{"formula": "ZnInGaS4", "sg": "I-4", "case": "on the lattice of ZnInGaSe4", "xc": "HSE", "calculated E_g (direct) [eV]": 2.378}
{"formula": "CrMnGaN", "sg": "P-3m1", "xc": "r²SCAN", "largest sphere-integrated spin magnetic moment [μB]": 2.92}
{"formula": "La3Al4Sn2", "sg": "P-62m", "xc": "r²SCAN", "Fermi-level density of states g(E_F) in the presence of SOC [per eV per atom]": 0.27}
{"formula": "a-Zr0.6Si0.4O2/InGaAs2 interface", "xc": "r²SCAN", "remark": "a learned potential made the glass; this method failed its lab check", "insulator mass density ρ [g/cm³]": 3.829, "gate dielectric optical permittivity ε_opt": 3.316}
{"formula": "τ7-Al3Fe2Si3", "case": "Ga in dilute solid solution", "xc": "r²SCAN", "remark": "it replaces Si", "enthalpy of solution at saturation [eV]": 0.26, "ΔV on adding the solute [Å³ per solute atom]": 2.9}
{"formula": "EuK2GeSe5", "sg": "P21/c", "xc": "r²SCAN+rVV10", "m_e* at 2° from [101] [m₀]": 0.55, "conduction-band effective mass along b [m₀]": 1.1, "m_e* at 14° from [10−1] [m₀]": 1.4}
{"formula": "Zr2ON2", "sg": "P1", "xc": "r²SCAN", "E_hull [meV per atom]": 0.0, "E_coh [eV per atom]": 7.16, "density ρ [g/cm³]": 5.76}
{"formula": "Na2SrO2", "sg": "P-3m1", "xc": "G₀W₀@r²SCAN", "calculated direct–fundamental quasiparticle gap difference (G₀W₀, electron–hole interaction neglected) [eV]": 0.00}
{"formula": "TiAgKBr6", "sg": "P-31c", "xc": "r²SCAN+rVV10", "calculated energy band gap [eV]": 1.1}
{"formula": "InNi4Ca2Si3", "sg": "P-4m2", "xc": "r²SCAN", "lightness in the CIE L*a*b* color space": 79, "CIELAB a* (+ red, − green)": -1, "CIELAB b*": 5, "CIE 1976 a,b chroma": 6}
{"formula": "Ta2CrO5N", "sg": "P21", "xc": "r²SCAN+U", "shear modulus G [GPa]": 113, "elastic modulus (E) [GPa]": 291, "Poisson ratio": 0.29, "density ρ [g/cm³]": 8.33, "bulk modulus −V(∂P/∂V) [GPa]": 225, "A_U": 1.3}
{"formula": "Cu2Ca3O4I2", "sg": "I4/mmm", "xc": "HSE", "calculated min. direct gap [eV]": 2.19, "bandgap calculated with spin–orbit coupling (SOC) [eV]": 2.18}
{"formula": "RuGe4P4", "sg": "P1", "xc": "r²SCAN", "hole effective mass at 13° from [1−11] [m₀]": 0.70, "hole effective mass at 27° from the normal to the bc plane [m₀]": 1.7, "hole effective mass at 15° from [011] [m₀]": 1.9}
{"formula": "ZnCdS2", "sg": "Pmc21", "case": "Al_Zn", "xc": "r²SCAN with HSE06 band edges", "(+/0) CTL above the VBM [eV]": 2.58, "(+/0) CTL below the CBM [eV]": 0.03}
{"formula": "BiScB2O6", "sg": "R-3", "xc": "r²SCAN+rVV10", "density ρ [g/cm³]": 5.46, "formation energy with respect to competing phases [meV per atom]": 3, "E_coh [eV per atom]": 6.33}
{"formula": "MoNb2HfC4", "sg": "C2/m", "case": "[001] axis strained uniaxially by +0.75%", "xc": "LAK", "density of states within about 0.2 eV of the Fermi energy [states/eV per atom]": 0.400}
{"formula": "Na2Cl3F6", "sg": "C2/c", "xc": "r²SCAN", "E_hull [meV per atom]": 40, "E_coh [eV per atom]": 2.44, "density ρ [g/cm³]": 2.28}
{"formula": "Fe2Tl2Cl7", "sg": "Cm", "xc": "r²SCAN+U+rVV10", "shear modulus G [GPa]": 3.3, "elastic modulus (E) [GPa]": 8.9, "Poisson ratio": 0.33, "density ρ [g/cm³]": 3.88, "bulk modulus −V(∂P/∂V) [GPa]": 7.3, "A_U": 5.6}
{"formula": "AuCuZrMg", "sg": "F-43m", "xc": "r²SCAN", "absorptive part of the interband relative permittivity at 3 eV": 8.6, "absorptive part of the interband relative permittivity at 5 eV": 9.3}
{"formula": "Ga2CoMnKP", "sg": "P4/nmm", "xc": "r²SCAN", "net magnetic moment μ [μ_B/atom]": 0.0}
{"formula": "SnLa4Ge3", "sg": "Cm", "case": "ε_biax = -3% in the (010) plane", "xc": "r²SCAN", "density of states within about 0.2 eV of the Fermi energy [states/eV per atom]": 0.893, "strain energy [meV per atom]": 23.48, "half-trace of the in-plane stress tensor (compression negative) [GPa]": -4.315}
{"formula": "NbNiAs", "sg": "P-62m", "case": "on the lattice of MoNiAs", "xc": "PBEsol+DMFT", "largest long-lived d-shell local moment in the paramagnetic state [μB]": 0.113, "largest instantaneous d-shell magnetic moment [μB]": 1.728, "quasiparticle mass renormalization": 1.173}
{"formula": "Pu2PaF12", "sg": "C2/m", "xc": "r²SCAN+U", "total spin magnetic moment with spin-orbit coupling [μB per formula unit]": 8.66}
{"formula": "Nb2CoCa3O9", "sg": "P21/c", "xc": "r²SCAN+U", "volume per atom [Å³/atom]": 12}
{"formula": "BeMgSe2", "sg": "I-42d", "xc": "HSE", "calculated min. direct gap [eV]": 3.65, "density ρ [g/cm³]": 3.72, "formation energy with respect to competing phases [meV per atom]": 45}
{"formula": "Hg2Zn3MgTeSSe4", "sg": "Cm", "case": "1/1 SL", "xc": "GGA-PBEsol", "volume per atom [Å³/atom]": 25}
{"formula": "amorphous Ge0.19As0.39S0.42", "xc": "r²SCAN with HSE06's shift", "remark": "a learned potential made the glass; this method failed a lab check: Tauc gap, between like materials", "calculated optical band gap (Tauc) [eV]": 1.447}
{"formula": "VTaSnS6", "sg": "P312", "xc": "rev-vdW-DF2", "lattice parameter along the a axis [Å]": 6.150, "lattice parameter c [Å]": 5.612, "density ρ [g/cm³]": 4.904, "average nearest-neighbor distance [Å]": 2.438}
{"formula": "HgAgLi2F8", "sg": "P-1", "xc": "r²SCAN", "calculated energy band gap [eV]": 0.9}
{"formula": "BiOF", "sg": "P21/c", "xc": "r²SCAN", "electron effective mass for density of states calculations [m₀]": 1.1, "N_c at room temperature [per cm³]": 3.1e+19, "energy offset of the second conduction band from the first [eV]": 0.26, "hole mass [m₀]": 2.4, "hole density-of-states effective mass [m₀]": 6.1, "valence-band effective DOS at room temperature [per cm³]": 3.8e+20}
{"formula": "GeSi3", "sg": "P-4m2", "case": "evaluated at temperature T = 300 K", "xc": "r²SCAN", "phonon frequency below which 50% of the heat is carried [cm⁻¹]": 62, "phonon frequency below which 90% of the heat is carried [cm⁻¹]": 163}
{"formula": "Sc8Si3Te4Se", "sg": "R-3m", "xc": "r²SCAN", "real part of the dielectric function at 633 nm": 3.9, "imaginary part of the dielectric function at 633 nm": 14}